Zr5HgIn4 (space group P4/mmm) / r2SCAN / energy above hull: 0.0 meV/atom / cohesive energy: 4.25 eV/atom / states at Fermi level: 0.60 per eV per atom / unenhanced Sommerfeld coefficient: 14.2 mJ/(mol K²) / density: 8.51 g/cm³ / formation energy with spin-orbit coupling: -0.418 eV/atom
Ir5Al (space group Cmmm) / r2SCAN / energy above hull: 84 meV/atom / cohesive energy: 6.80 eV/atom / states at Fermi level: 0.82 per eV per atom / unenhanced Sommerfeld coefficient: 11.64 mJ/(mol K²) / density: 19.36 g/cm³ / formation energy with spin-orbit coupling: -0.263 eV/atom
ordered LaSb0.5P0.5 (space group R-3m) / r2SCAN+rVV10 / energy above hull: 30 meV/atom / cohesive energy: 5.34 eV/atom / states at Fermi level: 0.08 per eV per atom / unenhanced Sommerfeld coefficient: 0.38 mJ/(mol K²) / density: 5.76 g/cm³ / formation energy with spin-orbit coupling: -1.644 eV/atom
Sr2Rh4GaGe3 (space group P-4m2) / r2SCAN / energy above hull: 55 meV/atom / cohesive energy: 4.76 eV/atom / states at Fermi level: 0.44 per eV per atom / unenhanced Sommerfeld coefficient: 10.5 mJ/(mol K²) / density: 7.76 g/cm³
Fr2Te2Se3 (space group C2/m) / r2SCAN+rVV10 / energy above hull: 45 meV/atom / states at Fermi level: 0.07 per eV per atom / unenhanced Sommerfeld coefficient: 1.19 mJ/(mol K²) / density: 5.90 g/cm³ / formation energy with spin-orbit coupling: -0.673 eV/atom
Rh2IrZn (space group P4/mmm) / r2SCAN / energy above hull: 46 meV/atom / cohesive energy: 5.06 eV/atom / states at Fermi level: 0.89 per eV per atom / unenhanced Sommerfeld coefficient: 8.36 mJ/(mol K²) / density: 14.01 g/cm³ / formation energy with spin-orbit coupling: -0.193 eV/atom
Mg5Au4 (space group P63/mcm) / r2SCAN / energy above hull: 40 meV/atom / cohesive energy: 3.01 eV/atom / states at Fermi level: 0.26 per eV per atom / unenhanced Sommerfeld coefficient: 5.40 mJ/(mol K²) / density: 9.21 g/cm³ / formation energy with spin-orbit coupling: -0.548 eV/atom
Y2Au5Al8Si2 (space group Cmmm) / r2SCAN / energy above hull: 1 meV/atom / cohesive energy: 4.37 eV/atom / states at Fermi level: 0.34 per eV per atom / unenhanced Sommerfeld coefficient: 13.4 mJ/(mol K²) / density: 7.49 g/cm³ / formation energy with spin-orbit coupling: -0.679 eV/atom